Simulation summary

K3Y(AsO4)2 (P-3m1) was studied in DFT-r2SCAN, where its electron DOS effective mass equals 0.48 m_e, its CB effective density of states at 300 K equals 8.4e+18 per cm³, its gap to the next-higher conduction band equals 1.24 eV, its hole effective mass equals 11 m_e, its density of states effective mass of holes equals 9.1 m_e and its VB effective density of states at 300 K equals 6.9e+20 per cm³.
Sr2GaNbO6 (I4/m) was studied in DFT-r2SCAN, where its distance to the convex hull equals 0.0 meV/atom, its atomization energy per atom equals 5.97 eV per atom and its calculated density equals 5.87 g/cm3.
The (11-20) surface of MgScCu2Ga2 (P-3m1) (4.2 Å film) was studied in r2SCAN+D3(BJ), where its mean density of states in a window of roughly ±0.2 eV centred on E_F equals 0.570 states/eV per atom.
Within r2SCAN+U+rVV10 shifted to the HSE06 gap, CeFeI6 (P-31m) is found to have a theoretical absorption onset energy minus bandgap of 0.22 eV, a direct absorption edge (α = 10 μm⁻¹) of 2.06 eV, a 589 nm absorption coefficient due to k-conserving transitions of 13 per μm and a theoretical maximum power conversion efficiency of a 0.5 μm thick solar cell from direct absorption of 23.7 %.
Ir7Si (Fm-3m) was studied in DFT-r2SCAN (remark: has imaginary modes), where its minimum phonon frequency (negative if imaginary) equals -61 1/cm and its max. phonon frequency equals 236 1/cm.
The point defect Mg_Ni (q = 0) in MgTiNi (P4/nmm, tetragonal) (24-atom cell, from the pure elements) was studied in DFT-PBEsol, where its formation energy equals 1.52 eV.
Within r2SCAN+rVV10, cubic ZnS(100) with a monoclinic As2Te3(001) overlayer is found to have an ideal work of separation (W_sep) of 0.402 J/m2, a shortest nearest-neighbor distance across the interface of 2.64 angstrom and a potential step due to the interface dipole of -0.708 eV.
The (170) surface of BaSrZn3 (Cmcm) (ending in Zn over BaZn) was studied in r2SCAN+rVV10, where its surface relaxation Δz of the outer Zn atoms (relative to the slab center, outward positive) equals -0.25 angstrom.
CoNiRhSe4 (Cm, monoclinic) was studied in DFT-PBEsol, where its theoretical VBM–CBM gap equals 0.00 eV.
Pnma CsPbBr3(010) on C2/c Ba2ZnO3(001) was studied in r2SCAN+rVV10 with HSE06 band edges, where its band offset VBM(CsPbBr3) − VBM(Ba2ZnO3) equals 1.69 eV and its band offset CBM(CsPbBr3) − CBM(Ba2ZnO3) equals -1.11 eV.
Within r2SCAN+rVV10, cubic Li2O(111) with a cubic Ta(110) overlayer (remark: this method failed a lab check: work of separation) is found to have an ideal work of separation (W_sep) of 0.942 J/m2.
KHfPS5 (C2/m, monoclinic) was studied in r2SCAN+rVV10, where its electron DOS effective mass equals 2.5 m_e, its CB effective density of states at 300 K equals 9.6e+19 per cm³, its gap to the next-higher conduction band equals 0.30 eV, its hole effective mass equals 3.5 m_e, its density of states effective mass of holes equals 5.6 m_e and its VB effective density of states at 300 K equals 3.3e+20 per cm³.